| formula | symmetry | method | remark | result |
|---|---|---|---|---|
| cubic Sr2UCdO6 | #225 | r²SCAN | - | conventional cell volume 621.3 Å³; number of formula units Z 4 |
| orthorhombic CaMgTi4O10 | #38 | r²SCAN | - | conventional cell volume (32 atoms) 444.7 Å³ |
| Ti4InC2 | Cmcm | r²SCAN | - | conventional cell volume (28 atoms) 388.6 Å³; volume per atom 13.88 Å³ |
| Ba3CaFe2Se9 | P3m1 | r²SCAN | not the ground state | conventional cell volume (15 atoms) 423.6 Å³ |
| tetragonal BaSrZr2O6 | #123 | PBEsol | doubtful | conventional cell volume 143.2 Å³; number of formula units Z 1 |
| NaCaP | P-62m | LAK | - | conventional cell volume 219.5 Å³; number of formula units Z 3 |
| trigonal VMn3Sn2C2 | #156 | PBEsol | - | conventional cell volume (8 atoms) 99.63 Å³ |
| rhombohedral Rb7Sc15S18 | #148 | PBEsol | - | conventional cell volume (hexagonal axes, Z = 3) 3356 Å³; volume per atom 27.97 Å³ |
| tetragonal HfPd6Zn | #123 | LDA | - | conventional cell volume (Z = 1) 115.4 Å³ |
| monoclinic Li2SOH2 | #6 | PBEsol | - | conventional cell volume (6 atoms) 69.18 Å³; volume per atom 11.53 Å³ |
| TaNi2Al | P4/mmm | PET-OMat-S (machine-learned potential) | - | conventional cell volume 52.50 Å³; number of atoms in the cell 4 |
| tetragonal Hf2GeSiO8 | #115 | PBEsol | - | conventional cell volume 288.3 Å³; number of formula units Z 1 |
| C15 NaPt2 | #227 | PBEsol | - | conventional cell volume (Z = 8) 417.8 Å³; volume per atom 17.41 Å³ |
| orthorhombic CsAlSn4Ge | #43 | r²SCAN | - | conventional cell volume 1855 Å³; number of formula units Z 8 |
| RuNbO4 | Cmmm | PBEsol | - | conventional cell volume (Z = 2) 131.8 Å³; volume per atom 10.99 Å³ |
| tetragonal FeRhIr2 | #123 | r²SCAN | - | conventional cell volume (Z = 1) 54.28 Å³ |
| cubic LiCrTe2 | #227 | r²SCAN | - | conventional cell volume 1514 Å³; number of atoms in the cell 64 |
| Mg2Sc3Pd4 | P-3m1 | r²SCAN | - | conventional cell volume (Z = 1) 159.5 Å³ |
| rhombohedral Li2TiTeO6 | #146 | r²SCAN | - | conventional cell volume (hexagonal axes, Z = 3) 295.5 Å³ |
| hexagonal Ti5GaSb3 | #193 | r²SCAN | - | conventional cell volume 320.8 Å³; number of formula units Z 2 |
| Mo8Si3Ge | P422 | r²SCAN | - | conventional cell volume 175.6 Å³; number of atoms in the cell 12; volume per atom 14.63 Å³ |
| BeP2N4 | I-42d | r²SCAN | - | conventional cell volume 238.3 Å³; number of formula units Z 4 |
| hexagonal Cu10AlPt | #189 | MACE-MPA-0 (machine-learned potential) | - | conventional cell volume (12 atoms) 150.0 Å³ |
| orthorhombic Nb2Co5Ni | #65 | PBEsol | - | conventional cell volume (16 atoms) 188.5 Å³; volume per atom 11.78 Å³ |